First-principles data

When Ni2Pd6Zn (space group #69) is calculated with r2SCAN, the electronic DOS at the Fermi energy is 0.79 per eV per atom.
When Sr4Ag3Ga (space group #25) is calculated with r2SCAN, the electronic DOS at the Fermi energy is 0.67 per eV per atom.
We ran r2SCAN on La5CoIrAu2 (space group #36) and found that its electronic DOS at the Fermi energy is 0.78 per eV per atom.
When YNbNi (space group #59) is calculated with r2SCAN, the electronic DOS at the Fermi energy is 0.73 per eV per atom.
We ran r2SCAN on Mg4Zr3 (space group #139) and found that its electronic DOS at the Fermi energy is 0.61 per eV per atom.
We ran r2SCAN+rVV10 on La6BiAs3Te2 (space group C2/m) and found that its electronic DOS at the Fermi energy is 0.39 per eV per atom.
We ran r2SCAN on Pd8Pt2Zn (space group #12) and found that its electronic DOS at the Fermi energy is 1.33 per eV per atom.
When Y6Ni2Pd (space group #71) is calculated with r2SCAN, the electronic DOS at the Fermi energy is 0.83 per eV per atom.
We ran r2SCAN on Ti8FeCu3 (space group #123) and found that its electronic DOS at the Fermi energy is 0.56 per eV per atom.
We ran r2SCAN on YbB2O4 (space group #60) and found that its electronic DOS at the Fermi energy is 0.092 per eV per atom.
We ran r2SCAN on Ti3Ni2Cu3 (space group P-62m) and found that its electronic DOS at the Fermi energy is 0.52 per eV per atom.
We ran r2SCAN on YMg14Ga (space group #187) and found that its electronic DOS at the Fermi energy is 0.47 per eV per atom.